Computed values

Formula; Space group; Case; Theory; Median velocity of phonons carrying heat along the best-conducting direction [km/s]; Median lifetime of the phonons responsible for heat conduction along the easiest heat-flow direction [ps]
CaAs2O6; P-31m, No. 162; at 600 K; r2SCAN meta-GGA; 3.1; 4.0